Computed values

With r²SCAN+rVV10, we obtain for monoclinic C8H13NO3S (P21) a cell volume of 480.0 Å³, a number of atoms in the cell of 52 and a volume per atom of 9.230 Å³.